DFT results

* Sc2BC2 (#139): r2SCAN unit cell volume 118.4 Å³, number of formula units Z 2, volume per atom 11.84 Å³
* rhombohedral germanium telluride: PBE unit-cell volume (hexagonal axes, Z = 3) 167.1 Å³, volume per atom 27.85 Å³
* Sn2Ge (Fm-3m): r2SCAN volume of the conventional unit cell (Z = 4) 331.1 Å³, volume per atom 27.59 Å³
* CsBaBr2Cl (Pnma): PBE conventional cell volume (20 atoms) 832.8 Å³